Computed values

Compound, Symmetry, Functional, Result
PtZr₂Ti, Ama2, HSE06 hybrid DFT, unit cell volume (Z = 4) 298.1 Å³; volume per atom 18.63 Å³
TaRhO₄, Cmmm, r2SCAN meta-GGA, volume of the unit cell 133.8 Å³; number of formula units Z 2
CuPt-ordered GaInP₂, -, GFN1-xTB (tight binding), cell volume V (hexagonal axes) 289.4 Å³; number of formula units Z 3; volume per atom 24.12 Å³
NiMnSe₂, P-3m1, GGA-PBEsol, unit cell volume (4 atoms) 63.32 Å³
RuTiCN, P3m1, WC, unit cell volume (Z = 1) 44.90 Å³; volume per atom 11.22 Å³
SnClF (tin(II) chloride fluoride), P4/nmm, r2SCAN+rVV10, unit cell volume 115.7 Å³; number of formula units Z 2
Ca2LaPI4, P3m1, r2SCAN meta-GGA, unit-cell volume (8 atoms) 308.2 Å³; volume per atom 38.53 Å³
pyrochlore Ta₂Sn₂O₇, -, GGA-PBE, unit cell volume (Z = 8) 1232 Å³
RuNiP, P-62m, r2SCAN meta-GGA, unit-cell volume (Z = 3) 110.9 Å³
alpha-cristobalite silica, P4₁2₁2, SevenNet-l3i5+D3(BJ) (machine-learned potential), volume of the unit cell (12 atoms) 167.3 Å³
SrBrCl, F-43m, r2SCAN meta-GGA, volume of the conventional unit cell 374.8 Å³; number of formula units Z 4
ZnAg₂Sc, Cmcm, r2SCAN meta-GGA, unit-cell volume 284.0 Å³; number of atoms in the cell 16; volume per atom 17.75 Å³
TiLu₂MgO₆, R-3, HSE06 hybrid DFT, volume of the unit cell (hexagonal axes) 344.1 Å³; number of atoms in the cell 30
α-Al2O3, R-3c, r2SCAN meta-GGA, cell volume V (hexagonal axes) 254.4 Å³; number of atoms in the cell 30
Sn₂Ag₄Ba₃, C2/m, GGA-PBEsol, cell volume V 550.1 Å³; number of atoms in the cell 18
CeS, Fm-3m, optB88-vdW, cell volume 187.3 Å³; number of atoms in the cell 8
Nb₂Rb₃AsSe₁₁, Cc, r2SCAN+rVV10, cell volume (Z = 4) 1974 Å³
AlH₂F, P4/mmm, SevenNet-0 (machine-learned potential), unit-cell volume (Z = 1) 44.15 Å³; volume per atom 11.04 Å³
MgCd5S2Te4, P3m1, HSE06 hybrid DFT, cell volume (Z = 1) 378.2 Å³
Mg4SeTe3, I-42m, GGA-PBEsol, conventional cell volume (16 atoms) 502.7 Å³
rock-salt magnesium selenide, Fm-3m, PET-MAD-S 1.6 (machine-learned potential), conventional cell volume 164.2 Å³; number of formula units Z 4; volume per atom 20.53 Å³
LiAs3O8, C2/m, SevenNet-0 (machine-learned potential), volume of the conventional unit cell (24 atoms) 306.0 Å³
MoAl₃O₆, Pna2₁, r2SCAN+U, volume of the unit cell 394.0 Å³; number of formula units Z 4
Hf₂BiNaO₆, Pmn2₁, HSE06 hybrid DFT, volume of the conventional unit cell 259.0 Å³; number of atoms in the cell 20; volume per atom 12.95 Å³